- monoclinic La2YCo2 (C2/c): r2SCAN meta-GGA ΔE_hull 124 meV/atom, cohesive energy 4.25 eV per atom, electronic DOS g(E_F) 0.68 per eV per atom, bare Sommerfeld coefficient 8.00 mJ/(mol K²), density 6.34 g/cm3
- glassy Hf0.42La0.31Al0.15Zr0.12O1.77: r2SCAN+rVV10 (remark: a learned potential made the glass) lattice vibrational entropy at 300 K 2.54 k_B per atom, E_ZPE 65.1 meV/atom